We ran r2SCAN-L on Mg6SeS2Te3 (P31m) (remark: doubtful) and found that its directionally averaged hole effective mass (harmonic mean) is 0.544 m_e.
We ran DFT (r2SCAN) on ordered MgGe0.5Si0.5N2 (I-4) (remark: doubtful) and found that its directionally averaged hole effective mass (harmonic mean) is 1.417 m_e.